First-principles data

Calculations on BaSb2O6 (P-31m) with DFT-r2SCAN yield a mean electron mass of 0.43 m_e. With DFT-r2SCAN, we obtain for ScBeSi (P4/nmm) a density of 3.08 g/cm³, a cohesive energy of 4.69 eV/atom and a states at Fermi level of 0.591 per eV per atom. With r2SCAN+rVV10, we obtain for MgP₂O₄F₄ (C2/c) a net moment of 0.0 μB/atom. With DFT-PBE, we obtain for RbInTe₂ (C2/c) a density of 4.30 g/cm³ and a cohesive energy of 2.68 eV/atom. With DFT-PBE, we obtain for KZn4SbAs2 (R-3m) an energy of formation of -0.2 eV/atom. Calculations on TlCd₂Cl₅ (P3̄m1) with HSEsol yield a volume of 28 Å³/atom. Calculations on Ba₅Cd₂Sb₄O₂ (C2/m) with DFT-PBE yield a density of 5.97 g/cm³, an energy above competing phases of -14 meV/atom, a cohesive energy of 3.49 eV/atom and a states at Fermi level of 0.02 per eV per atom. Calculations on Na₄HCl₃ (Pm3̄m) with DFT-PBEsol yield a mean electronic relative permittivity of 2.688, a long-wavelength refractive index (mean over directions) of 1.639 and a birefringence (extraordinary less ordinary index) of 0.000. With DFT-r2SCAN, we obtain for Ag₃V₅O₁₄ (P31m) a calculated band gap of 2.1 eV. With DFT-PBE, we obtain for Sr2ScTaO6 (Pmm2) a density of 6.035 g/cm³, a mean distance to the nearest neighbour of 2.134 Å, a lattice constant a of 4.069 Å, a lattice constant b of 8.229 Å, a lattice constant c of 4.085 Å and a mean distance from the Sr site to its 6 nearest neighbours of 2.760 Å. With DFT-r2SCAN, we obtain for Ba₃CaTi₄O₁₂ (Pmm2) a calculated band gap of 2.3 eV. With HSEsol, we obtain for AgBiSnSe₃ (P3m1) an energy of formation of -0.3 eV/atom. With DFT-r2SCAN, we obtain for Li3FeF6 (R-3) a net moment of 0.0 μB/atom. Calculations on ThCuAsO (P4/nmm) with DFT-r2SCAN yield a volume of 17 Å³/atom. Calculations on AgCuZnI₄ (I4̄) with DFT-r2SCAN yield a net moment of 0.0 μB/atom. Calculations on a (112̄0) slab of GaInAsSb (P3m1) (4.3 Å thick layer) with DFT-PBEsol yield a surface ionization energy of 5.2 eV. With DFT-PBE, we obtain for LuBO3 (Cm) a density of 7.30 g/cm³, an energy above competing phases of 82 meV/atom and a cohesive energy of 6.93 eV/atom. In experiments on LuBO3 (phase not stated), the density is 6.9 g/cm³. Calculations on La₃HfGe₂As₃ (P6₃/mcm) with DFT-r2SCAN yield a shear modulus of 32 GPa and a Young's modulus of 83 GPa. Calculations on ThGeWO₇ (R3m) with DFT-r2SCAN (remark: without LO-TO splitting) yield a top optical phonon of 1024 cm-1. With r2SCAN+rVV10, we obtain for CsLiSn₂O₃ (R3̄c) a density-of-states mass of the electrons of 1.31 mₑ, an electron mass in the lightest direction of 0.55 mₑ, an electron mass in the heaviest direction of 0.59 mₑ, an electrons' distance to the next band at their edge of 1.06 eV, a density-of-states mass of the holes of 0.47 mₑ and a hole mass in the lightest direction of 0.44 mₑ. With DFT-PBEsol, we obtain for antifluorite Li₂S (-1.5% (110) biaxial strain) a bulk modulus of 46 GPa. Experiment gives unstrained Li2S (Fm-3m) a bulk modulus of 52 GPa. With HSE06 with spin-orbit coupling, we obtain for OsSbAs (P2₁/c) a band gap with spin-orbit coupling in HSE06 of 0.97 eV, a spin splitting at the valence edge in HSE06 of 0.000 meV, a Rashba coefficient of the valence edge in HSE06 of 0.00 eV Å, a spin splitting at the conduction edge in HSE06 of 0.000 meV, a Rashba coefficient of the conduction edge in HSE06 of 0.00 eV Å and a valley splitting of the valence edge in HSE06 of 0.000 meV. With DFT-HSE06, we obtain for RbSbF₆ (R3̄) a volume of 18 Å³/atom. Calculations on Ta₂VS₆ (Cm) with r2SCAN+rVV10 yield a splitting of the conduction edge between the spins of 0.00 eV.